ZnFeI4 (I-4) by r2SCAN+U+rVV10 => splitting between the top valence band and the next same-spin band 0.05 eV
Ge4STe3 (R-3m) by r²SCAN => V/N 24.8 Å3/atom
SmNi4Sn2 (I4/mcm) by r²SCAN => E_f -0.40 eV atom⁻¹
Hf3AlN (Cmcm) by PBEsol => V/N 16.4 Å3/atom
orthorhombic GaPd3 (Cmcm) by r²SCAN => mean net atomic charge of Pd from Bader analysis -0.23 e, mean net atomic charge of Ga from Bader analysis 0.69 e
monoclinic Y3LuO6 (C2) by r²SCAN => switching energy barrier ΔE (upper limit) 176 meV/atom, upper bound on the polar well depth 160 meV/atom, nonpolar reference energy per atom above the polar state 160 meV/atom
Ho(TeO3)Cl (Pnma) by r²SCAN => electron effective mass 2.10 m0
tetragonal ThAc4P5 (I4/m) by r2SCAN+rVV10 => ρλ figure of merit along the worst transport axis 42.4 ×10⁻¹⁶ Ω m²
GeSiO4 (I-4) by r²SCAN (remark: with most of the surface rearranged) => elongation of the equilibrium crystal shape 1.34, flatness of the Wulff polyhedron 1, surface energy weighted by Wulff facet area fractions 1.35 J/m2, formation energy of a 5-nanometer particle -2.201 eV atom⁻¹
trigonal InNiAgF6 (P-31c) by r2SCAN+U => modulus of rigidity 15.7 GPa, elastic modulus 42.8 GPa, Poisson ratio 0.36, D_calc 5.04 g/cc, incompressibility K 42.2 GPa, universal elastic anisotropy index 1.5
monoclinic In5KBr6 (C2/m) by r2SCAN+rVV10 shifted to the HSE06 gap => refractive index in the long-wavelength limit 2.30, high-frequency dielectric constant 5.30, 589 nm refractive index 2.61, double refraction at long wavelengths 0.010, refractive-index anisotropy at 589 nm 0.028, photon energy at which the direct absorption coefficient reaches 1 μm⁻¹ 2.19 eV
orthorhombic CoSc3C4 (Immm) by r²SCAN => vibrational free energy F_vib at T = 50 K 78 meV/atom, vibrational free energy F_vib at T = 100 K 77 meV/atom, vibrational free energy F_vib at T = 200 K 72 meV/atom, vibrational free energy F_vib at T = 298 K 59 meV/atom, vibrational free energy F_vib at T = 600 K -12 meV/atom, vibrational free energy F_vib at T = 1000 K -161 meV/atom